At the PBE level, Ta6Os2PdSe in #129 shows a density of 15.52 g/cm³, an energy above competing phases of 108 meV/atom, a cohesive energy of 7.51 eV/atom and a states at Fermi level of 0.76 per eV per atom.